DFT results

AuPb3 in I-42m was studied in EAM (force field), where its unit cell volume (32 atoms) equals 880.4 Å³. Within GGA-PBEsol, LaYO2Te in I4mm is found to have a unit cell volume of 200.9 Å³ and a number of atoms in the cell of 10. Within LDA, 2H-ScCuO2 in P63/mmc is found to have a unit cell volume of 97.78 Å³, a number of atoms in the cell of 8 and a volume per atom of 12.22 Å³. V6IrAl in Pm-3 was studied in HSE12, where its unit cell volume equals 105.5 Å³, its number of atoms in the cell equals 8 and its volume per atom equals 13.19 Å³. Within r²SCAN, RhCu in I41/amd is found to have a unit cell volume of 101.9 Å³ and a number of formula units Z of 4. Hf2TiC3 in Immm was studied in GGA-PBEsol, where its unit cell volume (12 atoms) equals 138.0 Å³. Within GGA-PBEsol, HfNbNO3 in P21 is found to have a unit cell volume (Z = 2) of 132.7 Å³. Within r²SCAN, MgNbF6 in P4/m is found to have a unit cell volume of 121.9 Å³, a number of atoms in the cell of 8 and a volume per atom of 15.24 Å³. Within LDA, WZrS4 in P-6m2 is found to have a unit cell volume of 112.8 Å³ and a number of formula units Z of 1. Within r²SCAN, NaHf2ZrO6 in Cm is found to have a unit cell volume (Z = 2) of 252.5 Å³. Ti (titanium) in Im-3m was studied in GGA-PBE, where its unit cell volume (2 atoms) equals 34.53 Å³. LaMnSi2 in Cmcm was studied in r²SCAN, where its unit cell volume equals 314.1 Å³, its number of formula units Z equals 4 and its volume per atom equals 19.63 Å³. Mg3SSe2 in I-4m2 was studied in r²SCAN, where its unit cell volume equals 299.1 Å³ and its number of atoms in the cell equals 12. Within r²SCAN, Li2BeSi in P63mc is found to have a unit cell volume (Z = 4) of 221.9 Å³. CSe2 (carbon diselenide) in C2221 was studied in r2SCAN+D3(BJ), where its unit cell volume equals 491.2 Å³, its number of formula units Z equals 8 and its volume per atom equals 20.46 Å³. Within PET-OMat-S (machine-learned potential), La2BiSb in P4/mmm is found to have a unit cell volume (4 atoms) of 144.2 Å³. Within GGA-PBE, InGa2Al3PN5 in Cm is found to have a unit cell volume of 324.9 Å³ and a number of atoms in the cell of 24. Mn2Fe3 in C2/m was studied in GGA-PBEsol, where its unit cell volume equals 107.1 Å³ and its number of atoms in the cell equals 10. Within r²SCAN, yuanjiangite (AuSn) is found to have a unit cell volume (4 atoms) of 91.81 Å³. HfTaB3 in Cmcm was studied in r²SCAN, where its unit cell volume equals 208.0 Å³ and its number of formula units Z equals 4. Within PBE+SOC, c-hafnium oxide is found to have a unit cell volume of 130.6 Å³ and a number of formula units Z of 4. Within r²SCAN, AcNbO4 in I41/a is found to have a unit cell volume of 367.4 Å³ and a number of formula units Z of 4. Within r²SCAN, Ba6RhAgAu in P-31c is found to have a unit cell volume (18 atoms) of 846.9 Å³. Pb2ZrRuO6 in Pmm2 was studied in GGA-PBE (remark: doubtful), where its unit cell volume equals 139.3 Å³ and its number of formula units Z equals 1. Within r²SCAN, Al6N5P in Cm is found to have a unit cell volume (Z = 2) of 280.9 Å³ and a volume per atom of 11.70 Å³. NaYBi6 in P4/mmm was studied in revPBE (remark: doubtful: it relaxed to a cell whose proportions differ from the given one's by over 8%), where its unit cell volume equals 254.3 Å³ and its number of formula units Z equals 1. Within SCAN+rVV10, K4SiGeSb4 in I222 is found to have a unit cell volume (20 atoms) of 719.4 Å³. TaWN2 in P3m1 was studied in r²SCAN, where its unit cell volume (Z = 4) equals 166.0 Å³. Sr2TlTaO6 in Fm-3m was studied in r2SCAN+D3(BJ)-ATM, where its unit cell volume (40 atoms) equals 570.6 Å³. Sc3RuIr2 in P-3m1 was studied in r²SCAN, where its unit cell volume (Z = 2) equals 197.0 Å³ and its volume per atom equals 16.42 Å³. Within r2SCAN+rVV10, HgMo3S6 in P6322 is found to have a unit cell volume (Z = 2) of 466.2 Å³. Within GGA-PBE, PbZrO3 in I4/m is found to have a unit cell volume of 718.8 Å³ and a number of formula units Z of 8.